compound & symmetry & functional & electron-phonon coupling λ in r2SCAN \\
\hline
Hf2Zr3Ga3 & P63/mcm & linear response in r2SCAN & 0.77 \\